P42/mnm GeO2(110) on P-4m2 AlGaAs2(100) [zincblende (110)] by r2SCAN+rVV10 -> ideal work of separation 1.02 J m⁻², minimum interfacial distance 1.80 Å, interfacial dipole 1.71 eV
tetragonal TiSb₂ (101) covered by monoclinic TaAs₂ (10-1) by r2SCAN+rVV10 -> ideal work of separation 1.56 J m⁻², minimum interfacial distance 2.52 Å, ΔΦ (TaAs₂ relative to TiSb₂) 0.611 eV
monoclinic Pt₃Si (10-1) covered by fluorite-type PtIn₂ (110) by r2SCAN+rVV10 -> ideal work of separation 2.48 J m⁻², minimum interfacial distance 2.30 Å, ΔΦ (PtIn₂ relative to Pt₃Si) -0.751 eV
P-421c Pd4S(100) on Pnma Ba3GeO(010) by r2SCAN+rVV10 (remark: this method failed a lab check: work of separation) -> ideal work of separation 1.95 J m⁻²
hexagonal Nb₄AlC₃ (0001) covered by monoclinic HfTe₃ (001) by r2SCAN+rVV10 -> ideal work of separation 2.18 J m⁻², minimum interfacial distance 2.71 Å, ΔΦ (HfTe₃ relative to Nb₄AlC₃) 0.39 eV
tetragonal ThOTe (001) covered by tetragonal CoPt (001) by r2SCAN+rVV10 (remark: this method failed a lab check: work of separation) -> ideal work of separation 1.34 J m⁻²
tetragonal AuI (001) covered by hexagonal GaS (0001) by r2SCAN+rVV10 -> ideal work of separation 0.201 J m⁻², minimum interfacial distance 3.69 Å, interfacial dipole 0.0551 eV
Ni(111) on Al2O3(01−12) (corundum structure) by r2SCAN+rVV10 (remark: this method failed a lab check: a work of adhesion's change between two substrates) -> ideal work of separation 1.58 J m⁻², W_adh (upper limit 2 × metal surface energy) 1.58 J m⁻², angle of contact 111 degrees; vs experiment: Ni on Al2O3 (α): work of adhesion 0.645 J/m² (solid metal, hydrogen atmosphere, high temperature, contact angle)
monoclinic As₂Te₃ (001) covered by orthorhombic Ge₂ON₂ (110) by r2SCAN+rVV10 -> ideal work of separation 0.69 J m⁻², minimum interfacial distance 1.85 Å, interfacial dipole 1.13 eV
cubic K₂O (111) covered by fcc Cu (111) by r2SCAN+rVV10 (remark: this method failed a lab check: work of separation) -> ideal work of separation 0.549 J m⁻²
cubic Li₂S (111) covered by cubic Li₂Te (111) by r2SCAN+rVV10 -> ideal work of separation 0.316 J m⁻², minimum interfacial distance 2.37 Å, interfacial dipole 0.365 eV
rhombohedral MgPdF₆ (21-3-2) covered by orthorhombic PtO₂ (110) by r2SCAN+rVV10 -> ideal work of separation 1.10 J m⁻², minimum interfacial distance 1.99 Å, interfacial dipole -0.88 eV
tetragonal MnAl (001) covered by tetragonal Ta₃B₂ (100) by r2SCAN+rVV10 -> ideal work of separation 4.78 J m⁻², minimum interfacial distance 2.08 Å, ΔΦ (Ta₃B₂ relative to MnAl) -0.143 eV
P3121 Te(10-10) on P63/mmc MoSe2(0001), fit 2 by r2SCAN+rVV10 -> ideal work of separation 0.270 J m⁻², minimum interfacial distance 3.42 Å, interfacial dipole -0.0866 eV
P63/mmc Zr(10-10) on Pnma YCrO3(110) by r2SCAN+rVV10 (remark: this method failed a lab check: work of separation) -> ideal work of separation 3.38 J m⁻²
cubic BaSe (100) covered by orthorhombic AuSn₄ (010) by r2SCAN+rVV10 (remark: this method failed a lab check: work of separation) -> ideal work of separation 0.604 J m⁻²